Simulation summary

| crystal | symmetry | case | method | remark | result |
|---|---|---|---|---|---|
| Pt2SnO6 | C2/m | - | r2SCAN+rVV10 | - | maximum phonon frequency 644 cm^-1; frequency of the uppermost LO branch as q → 0 644 cm^-1; first moment of the normalized phonon density of states 410 cm^-1; first-moment Debye temperature 787 K; width of the widest forbidden frequency range between phonon bands 114 cm^-1; phonon zero-point energy EZP 76.3 meV/atom |
| ML GeS/PtTe | - | - | r2SCAN+rVV10 | - | energy per unit area to separate the interface into unrelaxed slabs 0.353 J/m^2; interfacial separation d_int 3.22 angstrom; work function Φ of the contact 4.76 eV; change in E_vac after adding the 2D layer -0.0111 eV |
| Zr3FeCu(100) surface | C2/m | 11.8 Å film | r2SCAN+rVV10 | doubtful: it includes the strain energy of another functional's geometry | surface formation energy 2.00 J/m^2 |
| Cu2MgSiSe3S | Cm | lithium substituting for magnesium (LiMg), in the growth that favours it most | r2SCAN with HSE06 band edges | - | defect formation energy with EF halfway between the VBM and CBM -0.27 eV |